{"compound": "Sn3GeSi8", "space_group": "Cm, no. 8", "method": "DFT (PBEsol)", "unit cell volume [Å³]": 562.4, "number of formula units Z": 2, "volume per atom [Å³]": 23.43}
{"compound": "Zn3GaAl", "space_group": "P6_3mc, no. 186", "method": "DFT (PBEsol)", "cell volume (10 atoms) [Å³]": 152.1}
{"compound": "Ga2CuSn", "space_group": "Pmm2, no. 25", "method": "DFT (PBEsol)", "unit-cell volume (Z = 1) [Å³]": 71.78}
{"compound": "VCr2Co6Al3", "space_group": "Immm, no. 71", "method": "DFT (PBEsol)", "unit-cell volume [Å³]": 271.4, "number of atoms in the cell": 24}
{"compound": "AgAlSeTe", "space_group": "I2_12_12_1, no. 24", "method": "PET-OMat-S (machine-learned potential)", "volume of the unit cell (Z = 4) [Å³]": 453.5}
{"compound": "MoFe7", "space_group": "P-6m2", "method": "PET-OMat-S (machine-learned potential)", "conventional cell volume (8 atoms) [Å³]": 88.67}
{"compound": "MnSb", "space_group": "P63/mmc", "method": "DFT (PBEsol)", "volume of the conventional unit cell [Å³]": 75.14, "number of atoms in the cell": 4}
{"compound": "Ti6PdGe", "space_group": "Pm-3, no. 200", "method": "r2SCAN meta-GGA", "cell volume V (8 atoms) [Å³]": 127.8, "volume per atom [Å³]": 15.98}
{"compound": "Ca2Cu3NiAs4", "space_group": "P-4m2, no. 115", "method": "PET-OMat-S (machine-learned potential)", "unit cell volume (Z = 1) [Å³]": 176.2}
{"compound": "HfTaSe2Te2", "space_group": "C2/m, no. 12", "method": "r²SCAN+D3(BJ)", "cell volume V [Å³]": 626.0, "number of formula units Z": 4}
{"compound": "CsTaN2", "space_group": "I-42d, no. 122", "method": "r2SCAN meta-GGA", "unit-cell volume [Å³]": 340.8, "number of atoms in the cell": 16, "volume per atom [Å³]": 21.30}
{"compound": "Pb3Cd2Sn3S8", "space_group": "Cm, no. 8", "method": "PET-OMAD-S (machine-learned potential)", "unit cell volume [Å³]": 746.8, "number of atoms in the cell": 32, "volume per atom [Å³]": 23.34}